DFT results

[HSE] LiBiO2 (Ibam): computed least direct gap = 3.23 eV
[r²SCAN] orthorhombic AuCsSb (Cmce, orthorhombic): computed least direct gap = 1.12 eV
[HSE] Li2TiMoO6 (R3): computed least direct gap = 4.13 eV
[r2SCAN+U] orthorhombic CrSr₂O₃ (Imm2, orthorhombic): computed least direct gap = 1.26 eV
[HSE] monoclinic Ga₃ZnTc₅Si₆ (Cm, monoclinic): computed least direct gap = 1.14 eV
[r²SCAN] orthorhombic UTh₂O₆ (Immm, orthorhombic): computed least direct gap = 0.90 eV
[optB86b-vdW] Cd5Se4I2 (P-4m2): computed least direct gap = 0.86 eV
[r2SCAN+rVV10] orthorhombic GdNa₂Cl₅ (Pnma, orthorhombic): computed least direct gap = 3.92 eV
[HSE] cubic BiAuBa₂ (Fm3̄m, cubic): computed least direct gap = 1.18 eV
[HSE] monoclinic NaCs₂P₇ (Cc, monoclinic): computed least direct gap = 2.75 eV
[r2SCAN+rVV10] hexagonal Rb₆Po₂S (P6̄2m, hexagonal): computed least direct gap = 1.48 eV
[HSE] monoclinic CaCO₃ (calcium carbonate) (P2₁/m, monoclinic): computed least direct gap = 6.54 eV
[r2SCAN+rVV10] tetragonal BeRaBr₄ (I4₁/a, tetragonal): computed least direct gap = 4.98 eV
[HSE] double perovskite tricalcium tungstate: computed least direct gap = 4.98 eV, density = 5.17 g/cm³, energy above competing phases = 21 meV/atom
[r2SCAN+rVV10] orthorhombic Cd₃AsI₃ (Pmm2, orthorhombic): computed least direct gap = 1.43 eV
[HSE] rhombohedral MoVInO₇ (R3m, rhombohedral): computed least direct gap = 4.79 eV
[r²SCAN] triclinic Lu₆Sr₂O₁₁ (P1, triclinic): computed least direct gap = 4.04 eV
[GGA-PBE] monoclinic PtNiY₂O₆ (P2₁/c, monoclinic): computed least direct gap = 1.07 eV
[HSE] orthorhombic Lu₂Se₃ (lutetium sesquiselenide) (Pnma, orthorhombic): computed least direct gap = 1.11 eV
[HSE06+D3] orthorhombic CuSbSCl₂ (Cmc2₁, orthorhombic): computed least direct gap = 1.65 eV, density = 4.58 g/cm³, energy above competing phases = 26 meV/atom
[HSE] orthorhombic PdCs₂Te₂ (Immm, orthorhombic): computed least direct gap = 1.99 eV
[r2SCAN+rVV10] trigonal BiPbCsS₃ (P3m1, trigonal): computed least direct gap = 1.23 eV
[r²SCAN] cubic Sb₂O₅ (diantimony pentoxide) (F4̄3m, cubic): computed least direct gap = 1.42 eV
[HSE] cubic Cu₃Li₅S₄ (P4̄3m, cubic): computed least direct gap = 2.87 eV
[GGA-PBE] LiRhSeS (P3m1): computed least direct gap = 0.80 eV
[HSE] orthorhombic Ba₂TiO₄ (dibarium titanate) (Fmm2, orthorhombic): computed least direct gap = 3.82 eV
[HSE] monoclinic AuAgLu₂Te₄ (P2₁, monoclinic): computed least direct gap = 1.56 eV
[r2SCAN+rVV10] monoclinic Ni(IO₃)₂ (nickel diiodate) (P2₁, monoclinic): computed least direct gap = 2.72 eV
[HSE] Cs2InBrF4 (P4/mmm): computed least direct gap = 3.54 eV
[HSE] orthorhombic Ga₂Zn₂Te₅ (Imm2, orthorhombic): computed least direct gap = 0.98 eV
[HSE] BaCa2Bi2 (P-3m1): computed least direct gap = 1.73 eV
[GGA-PBE] AuPS4 (P-1): computed least direct gap = 1.63 eV